Simulation summary

With r²SCAN, we obtain for Ta2NdO6F (space group Imma) (remark: 4f moments left out) a magnetic moment per atom of 0.00 Bohr magnetons per atom.